Computed values

- Mg2Rh3Te (11-20) (P-3m1), top layer Mg2Rh3Te, then Mg2Rh3Te: r²SCAN outer atoms move out from slab middle (Mg) 0.11 Å, outer atoms move out from slab middle (Rh) -0.23 Å, outer atoms move out from slab middle (Te) 0.19 Å
- Zr8ON2 (001) (C2/m), top layer a half layer of O, then Zr4N: r²SCAN outer atoms move out from slab middle (O) -0.23 Å
- pyrite-type RuSe2 (111), top layer 3 Se, then Se: r²SCAN outer atoms move out from slab middle (Se) -0.09 Å
- SbO2 (Pnna), (010) surface, ending in half a plane of Sb over O: r²SCAN outer atoms move out from slab middle (Sb) -0.57 Å
- La3Pd5Si (Imma), (101) surface, ending in half a plane of Pd over La: r²SCAN outer atoms move out from slab middle (Pd) -0.33 Å
- GaAl7O12 (R-3), (01-12) surface, ending in half a plane of O over 4 O and 4 Al: r²SCAN outer atoms move out from slab middle (O) 0.06 Å
- Co2FeGa (Fm-3m), (111) surface, ending in half a plane of Ga over Co: r²SCAN outer atoms move out from slab middle (Ga) -0.09 Å
- L21 Fe2VSi (100), top layer a half layer of VSi, then 2 Fe: r²SCAN outer atoms move out from slab middle (V) 0.11 Å, outer atoms move out from slab middle (Si) 0.01 Å
- ZnGaAlTe4 (110) (I-4), top layer a half layer of GaTe2, then Te: r2SCAN+rVV10 outer atoms move out from slab middle (Ga) -0.46 Å
- Cu2MgSnS4 (102) (I-42m), top layer Cu2MgSnS4, then Cu2MgSnS4: r²SCAN outer atoms move out from slab middle (Mg) -0.41 Å, outer atoms move out from slab middle (Cu) -0.53 Å, outer atoms move out from slab middle (Sn) -0.71 Å
- Y3Pd4 (R-3), (10-11) surface, ending in half a plane of Pd over Pd and Y: r²SCAN outer atoms move out from slab middle (Pd) -0.43 Å
- CsOH·2H2O (010) (Pca2_1), top layer O, then H: r²SCAN outer atoms move out from slab middle (O) -0.28 Å
- BeBr2 (010) (Ibam), top layer Br, then Be: r2SCAN+rVV10 outer atoms move out from slab middle (Br) 0.02 Å
- Ho2Zn(SO4)2(TeO3)2 (010) (P-1), top layer O, then O and OTe: r²SCAN outer atoms move out from slab middle (O) -0.14 Å
- Ta4VMn5 (110) (P4/mmm), top layer Ta4VMn5, then Ta4VMn5: r²SCAN outer atoms move out from slab middle (Ta) 0.04 Å, outer atoms move out from slab middle (V) 0.01 Å, outer atoms move out from slab middle (Mn) -0.06 Å
- Zr3Al2 (P42/mnm), (101) surface, ending in ZrAl over Zr: r²SCAN outer atoms move out from slab middle (Zr) -0.20 Å, outer atoms move out from slab middle (Al) 0.01 Å
- Ca3In2As4 (100) (Pnnm), top layer a half layer of Ca, then In: r2SCAN+rVV10 outer atoms move out from slab middle (Ca) -0.29 Å
- GdPt4In (F-43m), (110) surface, ending in half a plane of Pt over GdPt2In: r²SCAN outer atoms move out from slab middle (Pt) -0.32 Å
- Ba3MgPtO6 (11-20) (R-3c), top layer 2 Ba, then 2 O: r²SCAN outer atoms move out from slab middle (Ba) -0.15 Å
- C26H28CdN4O8 (P-1), (010) surface, ending in H over half a plane of H, CH, C2ON, CH (out of CH2), H (out of CH2), C, C, C, C, H, half a plane of H, CN and H: r2SCAN+rVV10 outer atoms move out from slab middle (H) 0.07 Å
- LaS2 (Pnma), (010) surface, ending in S over La: r²SCAN outer atoms move out from slab middle (S) 0.05 Å
- Fe5Al2Si (100) (I4/mmm), top layer Fe5Al2Si, then Fe5Al2Si: r²SCAN outer atoms move out from slab middle (Si) -0.10 Å, outer atoms move out from slab middle (Al) 0.02 Å
- Mg4Ir7As6 (100) (Im-3m), top layer a half layer of Mg4Ir2, then As: r²SCAN outer atoms move out from slab middle (Mg) -0.12 Å, outer atoms move out from slab middle (Ir) -0.16 Å
- KMnHP3O10 (10-1) (C2/c), top layer O (out of PO), then P (out of PO) and 2 O: r2SCAN+U outer atoms move out from slab middle (O) -0.31 Å